Simulation summary

| compound | space group | method | theoretical least direct gap [eV] | theoretical band gap with spin-orbit coupling [eV] |
|---|---|---|---|---|
| triclinic Lu₄Hf₃O₁₂ | P1̄ | DFT (r2SCAN) | 5.04 | 4.89 |